Computed values

## Ni(VO)2(PO4)2·4H2O (space group I4/m)
r2SCAN+U results
minimum H–O interatomic distance: 0.98 Å
minimum P–O interatomic distance: 1.54 Å
minimum V–O interatomic distance: 1.60 Å
minimum Ni–O interatomic distance: 2.05 Å

## FeNb₃Se₈S₂ (space group Pm, #6)
r2SCAN+rVV10 results
minimum Nb–S interatomic distance: 2.33 Å
closest Se–Se contact distance: 2.36 Å
minimum Fe–S interatomic distance: 2.37 Å
minimum Fe–Se interatomic distance: 2.60 Å
minimum Nb–Se interatomic distance: 2.63 Å

## MoNi₁₂Cu₃ (space group P4/mmm, #123)
r²SCAN results
minimum Ni–Cu interatomic distance: 2.46 Å
closest Ni–Ni contact distance: 2.47 Å
minimum Mo–Ni interatomic distance: 2.50 Å

## Cu₂Ru₃O₈ (space group C2/m, #12)
r²SCAN results
minimum Ru–O interatomic distance: 1.93 Å
minimum Cu–O interatomic distance: 1.96 Å

## KCo2SbCl8 (space group R-3)
r2SCAN+U+rVV10 results
minimum Co–Cl interatomic distance: 2.20 Å
minimum Sb–Cl interatomic distance: 2.66 Å
minimum K–Cl interatomic distance: 3.57 Å

## W₄Pt₅Cu (space group P4/mmm, #123)
r²SCAN results
minimum Pt–Cu interatomic distance: 2.68 Å
closest Pt–Pt contact distance: 2.73 Å
minimum W–Pt interatomic distance: 2.73 Å
closest W–W contact distance: 2.73 Å

## C16H12O10 (space group P-1)
r2SCAN+rVV10 results
minimum H–O interatomic distance: 0.97 Å
minimum C–H interatomic distance: 1.08 Å
minimum C–O interatomic distance: 1.22 Å
closest C–C contact distance: 1.39 Å

## RbKFe2P2 (space group P4mm)
r2SCAN+rVV10 results
minimum Fe–P interatomic distance: 2.31 Å
minimum K–P interatomic distance: 3.26 Å
minimum Rb–P interatomic distance: 3.37 Å